r2SCAN meta-GGA gives ZrTiZnAl (P4mm) a volume-normalised absorption cross-section of a small spherical particle in water over 400–700 nm of 16 μm²/μm³ and a volume-normalised absorption cross-section of a small spherical particle in water over 700–1350 nm of 5.6 μm²/μm³.

r2SCAN meta-GGA gives La8Al2Si (C2/m) a volume-normalised absorption cross-section of a small spherical particle in water over 400–700 nm of 15 μm²/μm³ and a volume-normalised absorption cross-section of a small spherical particle in water over 700–1350 nm of 4.1 μm²/μm³.

r2SCAN meta-GGA predicts that Pd5Zn (C2/m) has a volume-normalised absorption cross-section of a small spherical particle in water over 400–700 nm of 18 μm²/μm³ and a volume-normalised absorption cross-section of a small spherical particle in water over 700–1350 nm of 3.5 μm²/μm³.

r2SCAN meta-GGA predicts that Mg3Cu4Ga2 (C2/m) has a volume-normalised absorption cross-section of a small spherical particle in water over 400–700 nm of 19 μm²/μm³ and a volume-normalised absorption cross-section of a small spherical particle in water over 700–1350 nm of 2.7 μm²/μm³.

r2SCAN meta-GGA gives Zr2CN (P4/mmm) a volume-normalised absorption cross-section of a small spherical particle in water over 400–700 nm of 24 μm²/μm³ and a volume-normalised absorption cross-section of a small spherical particle in water over 700–1350 nm of 10 μm²/μm³.

r2SCAN meta-GGA predicts that HfGa (Pbcm) has a volume-normalised absorption cross-section of a small spherical particle in water over 400–700 nm of 14 μm²/μm³ and a volume-normalised absorption cross-section of a small spherical particle in water over 700–1350 nm of 4.4 μm²/μm³.

r2SCAN meta-GGA gives VWRu (P4/nmm) a volume-normalised absorption cross-section of a small spherical particle in water over 400–700 nm of 7.9 μm²/μm³ and a volume-normalised absorption cross-section of a small spherical particle in water over 700–1350 nm of 2.4 μm²/μm³.

r2SCAN meta-GGA predicts that Ni8ZnGe2 (C2/m) has a volume-normalised absorption cross-section of a small spherical particle in water over 400–700 nm of 21 μm²/μm³ and a volume-normalised absorption cross-section of a small spherical particle in water over 700–1350 nm of 4.7 μm²/μm³.

r2SCAN meta-GGA predicts that Rh4Zn3Ga (I4/mmm) has a volume-normalised absorption cross-section of a small spherical particle in water over 400–700 nm of 18 μm²/μm³ and a volume-normalised absorption cross-section of a small spherical particle in water over 700–1350 nm of 8.3 μm²/μm³.

r2SCAN meta-GGA gives CaPd2Al3 (P6/mmm) a volume-normalised absorption cross-section of a small spherical particle in water over 400–700 nm of 29 μm²/μm³ and a volume-normalised absorption cross-section of a small spherical particle in water over 700–1350 nm of 3.7 μm²/μm³.

r2SCAN meta-GGA gives Ti2Bi (I4/mmm) a volume-normalised absorption cross-section of a small spherical particle in water over 400–700 nm of 12 μm²/μm³ and a volume-normalised absorption cross-section of a small spherical particle in water over 700–1350 nm of 3.7 μm²/μm³.

r2SCAN meta-GGA gives Sc2Cu (Pnma) a volume-normalised absorption cross-section of a small spherical particle in water over 400–700 nm of 18 μm²/μm³ and a volume-normalised absorption cross-section of a small spherical particle in water over 700–1350 nm of 5.6 μm²/μm³.